Computed values

Calculations on Ba4Zn2BiSb3 (Cm) with PET-OMAD-S (machine-learned potential) yield a cell volume V (20 atoms) of 702.2 Å³ and a volume per atom of 35.11 Å³.
With r²SCAN, we obtain for BaCoRuH6 (Cc) a cell volume V of 392.8 Å³ and a number of formula units Z of 4.